Computed values

We ran DFT (PBEsol) on NiO2F in C2221 and found that its cell volume is 149.7 Å³, its number of atoms in the cell is 16 and its volume per atom is 9.358 Å³.

We ran PET-OMAD-S (machine-learned potential) on In3STe2 in P-3m1 and found that its unit cell volume is 159.5 Å³ and its number of atoms in the cell is 6.

We ran r²SCANh on LiZn₇V₇O₂₄(SO₄) in No. 1 and found that its volume of the conventional unit cell is 553.1 Å³, its number of formula units Z is 1 and its volume per atom is 12.57 Å³.

When Sr₈Sb₅S in No. 82 is calculated with r²SCAN+rVV10, the unit cell volume (Z = 2) is 950.3 Å³.

When NaLaGeO4 in P4/nmm is calculated with DFT (PBEsol), the unit-cell volume is 176.7 Å³ and the number of atoms in the cell is 14.

When ordered CsPbCl₁.₅Br₁.₅ in No. 115 is calculated with DFT (r2SCAN), the unit-cell volume is 392.8 Å³, the number of atoms in the cell is 10 and the volume per atom is 39.28 Å³.

When Ba₃ZrTi₂O₉ in No. 35 is calculated with DFT (PBEsol), the cell volume is 401.4 Å³, the number of formula units Z is 2 and the volume per atom is 13.38 Å³.

We ran r²SCAN+rVV10 on Cs2Po in P-62m and found that its conventional cell volume is 490.1 Å³ and its number of atoms in the cell is 9.

When La₂Ni₂Cu in No. 127 is calculated with DFT (r2SCAN), the unit cell volume is 205.5 Å³, the number of atoms in the cell is 10 and the volume per atom is 20.55 Å³.

We ran rVV10 on NbSe₂H in No. 160 and found that its volume of the conventional unit cell (hexagonal axes, 12 atoms) is 209.1 Å³.

We ran DFT (PBEsol) on C14 HfAl₂ and found that its volume of the conventional unit cell (12 atoms) is 203.0 Å³.

We ran DFT (PBEsol) on A15 V₃As in No. 223 and found that its unit cell volume is 102.2 Å³ and its number of formula units Z is 2.

When Li₄SnS₄ in No. 121 is calculated with WC, the unit cell volume (Z = 2) is 384.6 Å³.

We ran DFT (r2SCAN) on NaTl₂Sc₃F₁₂ in No. 166 and found that its unit cell volume (hexagonal axes, Z = 3) is 939.6 Å³.

When LaF₃ in No. 221 is calculated with DFT (r2SCAN), the volume of the unit cell is 101.6 Å³, the number of atoms in the cell is 4 and the volume per atom is 25.41 Å³.

We ran PET-OMat-S (machine-learned potential) on YbPt in Pm-3m and found that its conventional cell volume (Z = 1) is 40.42 Å³.

We ran PET-OMAD-S (machine-learned potential) on Hf2TiMoSi4 in Pmmm and found that its unit-cell volume is 125.0 Å³, its number of atoms in the cell is 8 and its volume per atom is 15.63 Å³.

We ran DFT (r2SCAN) on NbAl₅ in No. 182 and found that its unit cell volume is 192.3 Å³ and its number of atoms in the cell is 12.

We ran r²SCAN+U on FeClF₂ in No. 9 and found that its cell volume is 260.2 Å³ and its number of atoms in the cell is 16.

When sphalerite ZnTe is calculated with r²SCAN+rVV10, the conventional cell volume is 225.0 Å³, the number of atoms in the cell is 8 and the volume per atom is 28.12 Å³.

We ran DFT (r2SCAN) on A15 Zr3Au in Pm-3n and found that its volume of the conventional unit cell (8 atoms) is 167.1 Å³ and its volume per atom is 20.89 Å³.

When ScTiN in No. 156 is calculated with DFT (r2SCAN), the cell volume V (3 atoms) is 42.36 Å³.

When LaInCl₆ in No. 15 is calculated with MACE-MPA-0+D3(BJ) (machine-learned potential), the cell volume (32 atoms) is 968.6 Å³.

When Ir₃WO₈ in No. 71 is calculated with DFT (PBEsol), the unit cell volume is 258.0 Å³ and the number of formula units Z is 2.

When Cs2RbInF6 in Fm-3m is calculated with DFT (PBEsol), the volume of the conventional unit cell (40 atoms) is 835.7 Å³ and the volume per atom is 20.89 Å³.

When KZn₄P₃ in No. 166 is calculated with PET-OMat-S (machine-learned potential), the unit-cell volume (hexagonal axes, 24 atoms) is 492.4 Å³ and the volume per atom is 20.52 Å³.

We ran DFT (r2SCAN) on CuPt₄ in No. 87 and found that its unit cell volume is 146.3 Å³, its number of formula units Z is 2 and its volume per atom is 14.63 Å³.

We ran LAK on Y₂ScAl₆ in No. 191 and found that its unit cell volume (9 atoms) is 182.9 Å³.

We ran MACE-MPA-0 (machine-learned potential) on CuSe in No. 131 and found that its unit cell volume (4 atoms) is 84.71 Å³.

We ran DFT (PBEsol) on CaZrIr₂ in No. 123 and found that its volume of the unit cell is 73.52 Å³ and its number of formula units Z is 1.

When TaWMo₂ in No. 225 is calculated with DFT (r2SCAN), the volume of the unit cell (Z = 4) is 258.4 Å³.

We ran r²SCAN+rVV10 on GeSi₄C₇ in No. 38 and found that its unit-cell volume (24 atoms) is 328.1 Å³.